DFT results

In8Ag (space group I4/mmm) / DFT-r2SCAN / rigidity modulus 5.7 GPa / Young's modulus 16.4 GPa / Poisson's ratio ν 0.44 / theoretical density 7.60 g/cm3 / bulk modulus −V(∂P/∂V) 45.5 GPa / universal anisotropy index A^U 0.52
NdAsSe (space group Imm2) / r2SCAN+rVV10 / rigidity modulus 49 GPa / Young's modulus 121 GPa
ZnPt8Pd2 (space group C2/m) / DFT-r2SCAN / rigidity modulus 67.7 GPa / Young's modulus 186 GPa / Poisson's ratio ν 0.37 / theoretical density 18.5 g/cm3 / bulk modulus −V(∂P/∂V) 242 GPa / universal anisotropy index A^U 0.43
Nb6SnTe (space group Pm-3) / r2SCAN+rVV10 / rigidity modulus 88 GPa / Young's modulus 227 GPa
MnNdAsO (space group P4/nmm) / DFT-r2SCAN / rigidity modulus 42.9 GPa / Young's modulus 108 GPa / Poisson's ratio ν 0.26 / theoretical density 6.50 g/cm3 / bulk modulus −V(∂P/∂V) 74.7 GPa / universal anisotropy index A^U 0.44
LaIr2SnP (space group P4/nmm) / DFT-r2SCAN / rigidity modulus 63.2 GPa / Young's modulus 166 GPa / Poisson's ratio ν 0.32 / theoretical density 11.4 g/cm3 / bulk modulus −V(∂P/∂V) 151 GPa / universal anisotropy index A^U 0.08
MgRh4Si6 (space group I-42m) / DFT-r2SCAN / rigidity modulus 79.4 GPa / Young's modulus 206 GPa / Poisson's ratio ν 0.29 / theoretical density 5.83 g/cm3 / bulk modulus −V(∂P/∂V) 167 GPa / universal anisotropy index A^U 0.44
K6HgSe4 (space group P63mc) / r2SCAN+rVV10 / rigidity modulus 9.0 GPa / Young's modulus 23.7 GPa / Poisson's ratio ν 0.31 / theoretical density 3.45 g/cm3 / bulk modulus −V(∂P/∂V) 20.1 GPa / universal anisotropy index A^U 0.41 [experiment: density 3.404 g/cm³ (hexagonal, X-ray density)]
Ir2Ta (space group Cmcm) / DFT-r2SCAN / rigidity modulus 135 GPa / Young's modulus 353 GPa
MnTiAs (space group Pnma) / DFT-r2SCAN / rigidity modulus 83 GPa / Young's modulus 200 GPa
Al5Ga4 (space group Cmmm) / DFT-r2SCAN / rigidity modulus 21.1 GPa / Young's modulus 57.9 GPa / Poisson's ratio ν 0.37 / theoretical density 4.51 g/cm3 / bulk modulus −V(∂P/∂V) 73.4 GPa / universal anisotropy index A^U 0.80
Ba4GaAl5MoO16 (space group I-4m2) / DFT-PBEsol / rigidity modulus 41 GPa / Young's modulus 107 GPa
BaSrGa4O8 (space group Imm2) / DFT-r2SCAN / rigidity modulus 42.2 GPa / Young's modulus 109 GPa / Poisson's ratio ν 0.29 / theoretical density 5.11 g/cm3 / bulk modulus −V(∂P/∂V) 85.9 GPa / universal anisotropy index A^U 0.09
Zr3Sr5F22 (space group P2_12_12) / DFT-r2SCAN / rigidity modulus 35.0 GPa / Young's modulus 91.5 GPa / Poisson's ratio ν 0.31 / theoretical density 4.63 g/cm3 / bulk modulus −V(∂P/∂V) 77.4 GPa / universal anisotropy index A^U 0.61
Fe2Mn2Cr2GeSi (space group P-4m2) / DFT-r2SCAN / rigidity modulus 52.8 GPa / Young's modulus 136 GPa / Poisson's ratio ν 0.29 / theoretical density 6.81 g/cm3 / bulk modulus −V(∂P/∂V) 107 GPa / universal anisotropy index A^U 1.1
Ga3AlN4 (space group Pm) / DFT-r2SCAN / rigidity modulus 118 GPa / Young's modulus 296 GPa